Computed values

Calculations on NaK2TeSe2Cl [#38] with a fit to the RPA's screening (on r2SCAN's bands) yield an inverse screening length of 1.15 Å⁻¹.